{"compound": "film of YPt₃ (100) on BaZrO₃ (100)", "method": "r2SCAN+rVV10", "shortest interatomic distance across the interface [Å]": 2.62, "interfacial dipole shift [eV]": 0.931}
{"compound": "AsBrMgSr", "space_group": "#166", "method": "r2SCAN+rVV10", "mean atoms-in-molecules (AIM) basin volume for Sr [Å^3]": 19.5, "mean atoms-in-molecules (AIM) basin volume for Mg [Å^3]": 7.0, "mean atoms-in-molecules (AIM) basin volume for As [Å^3]": 45.7, "mean atoms-in-molecules (AIM) basin volume for Br [Å^3]": 42.5}
{"compound": "C₃Cr₂Y₂", "space_group": "#12", "method": "r²SCAN", "mean atoms-in-molecules (AIM) charge on Y [e]": 1.72, "mean atoms-in-molecules (AIM) charge on Cr [e]": 0.96, "mean atoms-in-molecules (AIM) charge on C [e]": -1.79}
{"compound": "CsF₇Lu₂", "space_group": "#65", "method": "r²SCAN", "valence-band separation E_v1 − E_v2 [eV]": 0.00}
{"compound": "Li3As", "space_group": "P63/mmc", "system": "electrons", "method": "r2SCAN + spin-orbit coupling", "remark": "The undoped crystal's own electrons and holes change the coefficient by 10 μV/K or more up to 10¹⁸ per cm³ at 900 K, and the second set's often at heavier doping and lower temperature too. Those values hang on the gap, and on giving electrons and holes the same relaxation time. r2SCAN usually makes a gap too narrow. HSE06 gives these bands a gap of 1.08 eV", "maximum PF/τ at 300 K [×10¹⁰ W/(m K² s)]": 4.7, "maximum PF/τ at 600 K [×10¹⁰ W/(m K² s)]": 13, "maximum PF/τ at 900 K [×10¹⁰ W/(m K² s)]": 23}
{"compound": "LaNb₂O₇Rb", "space_group": "#123", "method": "HSE", "calculated energy gap [eV]": 3.08}
{"compound": "PdSe", "space_group": "#84", "system": "n-type conduction", "method": "r2SCAN + spin-orbit coupling", "remark": "The undoped crystal's own electrons and holes change the coefficient by 10 μV/K or more up to 10²⁰ per cm³ at 300 K, up to 10²⁰ at 600 K and up to 10²⁰ at 900 K, and the second set's often at heavier doping and lower temperature too. Those values, of which some even have their sign reversed, hang on the overlap, and on giving electrons and holes the same relaxation time. r2SCAN can close a real gap. HSE06 gives these bands a gap of 0.29 eV", "maximum PF/τ at 300 K [×10¹⁰ W/(m K² s)]": 4.9, "maximum PF/τ at 600 K [×10¹⁰ W/(m K² s)]": 17, "maximum PF/τ at 900 K [×10¹⁰ W/(m K² s)]": 29}
{"compound": "Co₄In₆Mg", "space_group": "#121", "method": "r²SCAN", "abs(C_Q) for Co [MHz]": 14.5, "highest nuclear quadrupole resonance frequency of cobalt [MHz]": 2.81}